Calculated properties

At the r²SCAN+rVV10 level, Br₈KSbSr₂ (P2/m, #10) shows a m_h* (5° from c*) of 0.82 m_0, an effective hole mass along a direction 5° from the a axis of 1.8 m_0 and an effective mass of holes in the b direction of 9.8 m_0.
At the r²SCAN+rVV10 level, Cl₆RbSc₂ (C2/m, #12) shows an effective mass of holes in the b direction of 5.8 m_0 and a [101̄] hole mass of 15 m_0.
According to r²SCAN+rVV10, Cs₂ErGdTe₄ (P3̄m1, #164) has an ab-plane hole mass of 0.45 m_0.
According to r²SCAN, Cs2Cd2O3 (P21/c) has a m_h* (11° from c*) of 1.4 m_0, an effective mass of holes in the b direction of 3.1 m_0 and an effective hole mass along a direction 11° from the a axis of 5.3 m_0.
According to r²SCAN, B₂BaO₈Si₂ (Pnma, #62) has a m_h* (∥ a) of 7.8 m_0, a c-axis hole mass m_h,c of 12 m_0 and an effective mass of holes in the b direction of 17 m_0.
At the r²SCAN+rVV10 level, C12H16BrFN2Pd (P-1) shows a hole effective mass m_h* at 6° from [010] of 7.9 m_0 and a valence-band hole effective mass at an angle of 9° to the reciprocal axis a* of 26 m_0.
At the r²SCAN+rVV10 level, F₅H₂Hg (P1, #1) shows an effective mass of holes in a direction inclined at 3° to [011̄] of 24 m_0.
At the r²SCAN level, Sr2MnZrS5 (Cmc21) shows a c-axis hole mass m_h,c of 3.0 m_0, an effective mass of holes in the b direction of 5.5 m_0 and a m_h* (∥ a) of 16 m_0.
At the r²SCAN level, BaH₄N₁₂P₆ (Fmm2, #42) shows an effective mass of holes in the b direction of 3.4 m_0, a c-axis hole mass m_h,c of 3.8 m_0 and a m_h* (∥ a) of 7.7 m_0.
According to r²SCAN+rVV10, Br₅GeK₂Li (Cmc2₁, #36) has a m_h* (∥ a) of 0.80 m_0, an effective mass of holes in the b direction of 1.3 m_0 and a c-axis hole mass m_h,c of 1.4 m_0.
At the r²SCAN level, GaIMgO₆ (P3̄1c, #163) shows an ab-plane hole mass of 18 m_0 and a c-axis hole mass m_h,c of 3.6 m_0.
At the r²SCAN+U+rVV10 level, CsTlFe2Br8 (P-1) shows an effective mass of holes in a direction inclined at 24° to [011̄] of 2.1 m_0, an effective mass of holes in a direction inclined at 25° to [11̄1̄] of 3.6 m_0 and an effective mass of holes in a direction inclined at 19° to [111] of 20 m_0.
At the r²SCAN+rVV10 level, Cl₂H₆N₂Zn (Ima2, #46) shows a m_h* (∥ a) of 0.72 m_0, an effective mass of holes in the b direction of 3.4 m_0 and a c-axis hole mass m_h,c of 5.1 m_0.
At the r²SCAN level, CuF₇Li₃ (Cm, #8) shows an effective mass of holes in the b direction of 2.5 m_0 and a c-axis hole mass m_h,c of 4.9 m_0.
At the r²SCAN+rVV10 level, C18H10F12I2N2 (P-1) shows a m_h* (∥ a) of 7.7 m_0.
According to r²SCAN+rVV10, Rb3Li3As2 (R-3m) has an ab-plane hole mass of 3.7 m_0 and a c-axis hole mass m_h,c of 1.6 m_0.